According to DFT (r2SCAN), Ag2MgHfO4 [Pnnm] has a density of 7.39 g/cc, a formation energy with respect to competing phases of 8 meV per atom and a cohesion energy of 5.36 eV/atom.